crystal; space group; case; method; remark; result
Zn8Se7S; F-43m; N on Se's site, site 4a at 0 0 0; hybrid DFT (HSE06); -; "(0/-) defect level above the top of the valence band 0.12 eV; (0/-) defect level below the bottom of the conduction band 2.35 eV"
Al2GaN3; Cm, #8; N_i; hybrid DFT (HSE06); further charges may be stable; "(3+/2+) defect level above the top of the valence band 0.22 eV; (3+/2+) defect level below the bottom of the conduction band 4.47 eV; (2+/+) defect level above the top of the valence band 0.44 eV; (2+/+) defect level below the bottom of the conduction band 4.25 eV; (+/0) defect level above the top of the valence band 2.07 eV; (+/0) defect level below the bottom of the conduction band 2.61 eV"
BaBi2O4; C2/m; K on Ba's site; DD-RSH-CAM; further charges may be stable; "(0/-) defect level above the top of the valence band 1.14 eV; (0/-) defect level below the bottom of the conduction band 3.41 eV"
GaCd2AgS4; I-42m, #121; F_S; hybrid DFT (HSE06); -; "(+/0) defect level above the top of the valence band 2.07 eV; (+/0) defect level below the bottom of the conduction band 0.03 eV; (0/-) defect level above the top of the valence band 2.09 eV; (0/-) defect level below the bottom of the conduction band 0.01 eV"
ZnCd2Se3; Imm2, #44; Li_Zn; hybrid DFT (HSE06); further charges may be stable; "(+/0) defect level above the top of the valence band 0.01 eV; (+/0) defect level below the bottom of the conduction band 1.70 eV; (0/-) defect level above the top of the valence band 0.06 eV; (0/-) defect level below the bottom of the conduction band 1.65 eV"
Ba2ScO3F; I4mm; Cr on Sc's site; hybrid DFT (HSE06); -; "(0/-) defect level above the top of the valence band 4.12 eV; (0/-) defect level below the bottom of the conduction band 0.92 eV"
ZrPO4F; C2/c, #15; F_i; hybrid DFT (HSE06); -; "(0/-) defect level above the top of the valence band 0.87 eV; (0/-) defect level below the bottom of the conduction band 5.27 eV"
glassy Si33.33O66.67; -; As_O, ⟨…⟩ over sites; hybrid DFT (HSE06); "this method failed its lab check; a learned potential made the glass; HSE06 spreads holes too much in silica"; "(+/0) defect level above the top of the valence band 2.72 eV; (+/0) defect level below the bottom of the conduction band 4.78 eV; (0/-) defect level above the top of the valence band 5.08 eV; (0/-) defect level below the bottom of the conduction band 2.42 eV"
Li2CN2; I4/mmm, #139; Cd_Li; r2SCAN with HSE06 band edges; -; "(+/-) defect level above the top of the valence band 3.08 eV; (+/-) defect level below the bottom of the conduction band 1.82 eV"
Ca2HfZrO6; P21/c; Er on Ca's site; r2SCAN with HSE06 band edges; "further charges may be stable; 4f levels left out"; "(+/0) defect level above the top of the valence band 5.50 eV; (+/0) defect level below the bottom of the conduction band 0.35 eV"
glassy Al42.86N14.29O42.86; -; Au_Al, ⟨…⟩ over sites; hybrid DFT (HSE06); "this method failed its lab check in oxides; a learned potential made the glass; the carrier often lies away from the defect"; "(+/0) defect level above the top of the valence band 1.07 eV; (+/0) defect level below the bottom of the conduction band 3.50 eV"
double perovskite SmSr2SbO6; -; N_O, 4e (0.27, 0.69, 0.04); r2SCAN with HSE06 band edges; 4f levels left out; "(0/-) defect level above the top of the valence band 2.47 eV; (0/-) defect level below the bottom of the conduction band 3.16 eV"
tetragonal scheelite BiVO4; I41/a; Bi vacancy; r2SCAN with HSE06 band edges; further charges may be stable; "(+/3-) defect level above the top of the valence band 0.52 eV; (+/3-) defect level below the bottom of the conduction band 2.77 eV"
Zn2Si2AsP3; C2, #5; V_Zn; r2SCAN with HSE06 band edges; further charges may be stable; "(2+/-) defect level above the top of the valence band 0.26 eV; (2+/-) defect level below the bottom of the conduction band 1.64 eV; (-/2-) defect level above the top of the valence band 0.49 eV; (-/2-) defect level below the bottom of the conduction band 1.41 eV"
Li8N2Se; I41md, #109; F_Se; r2SCAN with HSE06 band edges; -; "(+/0) defect level above the top of the valence band 1.76 eV; (+/0) defect level below the bottom of the conduction band 1.24 eV; (0/-) defect level above the top of the valence band 2.60 eV; (0/-) defect level below the bottom of the conduction band 0.40 eV"
Y2MoO12Se3; P-1, #2; V_O, atomic position 2i: 0.04, 0.19, 0.39; hybrid DFT (HSE06); further charges may be stable; "(2+/+) defect level above the top of the valence band 1.85 eV; (2+/+) defect level below the bottom of the conduction band 2.34 eV; (+/0) defect level above the top of the valence band 2.16 eV; (+/0) defect level below the bottom of the conduction band 2.03 eV"
Cs3YP2O8; P21, #4; Cl_O, 2a (0.43, 0.32, 0.99); hybrid DFT (HSE06); -; "(+/-) defect level above the top of the valence band 3.91 eV; (+/-) defect level below the bottom of the conduction band 2.35 eV"
Cs3B6H12Se4Br; P63mc, #186; N_Se, Wyck. 6c, x/a = 0.23, y/b = 0.77, z/c = 0.6; hybrid DFT (HSE06); -; "(+/0) defect level above the top of the valence band 0.39 eV; (+/0) defect level below the bottom of the conduction band 5.23 eV; (0/-) defect level above the top of the valence band 2.38 eV; (0/-) defect level below the bottom of the conduction band 3.24 eV"
LaHPo; P-6m2, #187; Po_i; hybrid DFT (HSE06); further charges may be stable; "(4+/2+) defect level above the top of the valence band 0.17 eV; (4+/2+) defect level below the bottom of the conduction band 2.06 eV; (2+/+) defect level above the top of the valence band 0.92 eV; (2+/+) defect level below the bottom of the conduction band 1.31 eV; (+/0) defect level above the top of the valence band 1.11 eV; (+/0) defect level below the bottom of the conduction band 1.12 eV"
Zn3TeSe2; Cc, #9; Se_Zn, 4a (0.03, 0.41, 0.02); r2SCAN+rVV10 with HSE06 band edges; -; "(2+/+) defect level above the top of the valence band 0.09 eV; (2+/+) defect level below the bottom of the conduction band 2.18 eV; (+/0) defect level above the top of the valence band 0.60 eV; (+/0) defect level below the bottom of the conduction band 1.67 eV; (0/-) defect level above the top of the valence band 1.47 eV; (0/-) defect level below the bottom of the conduction band 0.81 eV"
Bi12SiO20; I23, #197; N_O, Wyck. 8c, x/a = 0.2, y/b = 0.2, z/c = 0.2; hybrid DFT (HSE06); further charges may be stable; "(3+/-) defect level above the top of the valence band 1.27 eV; (3+/-) defect level below the bottom of the conduction band 2.34 eV"
MgSiAsP; I212121, #24; Li_Mg; r2SCAN with HSE06 band edges; -; "(0/-) defect level above the top of the valence band 0.14 eV; (0/-) defect level below the bottom of the conduction band 1.75 eV"
glassy Si40N40O20; -; V_O, ⟨…⟩ over sites; DFT (r2SCAN); "the same calculation in HSE06 failed its lab check in oxides; a learned potential made the glass"; (+/0) defect level above the top of the valence band 0.19 eV
ordered Cd0.5Zn0.5Se; Cm, #8; V_Se, 2a (0.93, 0, 0.32); r2SCAN+rVV10 with HSE06 band edges; further charges may be stable; "(2+/0) defect level above the top of the valence band 1.09 eV; (2+/0) defect level below the bottom of the conduction band 0.76 eV"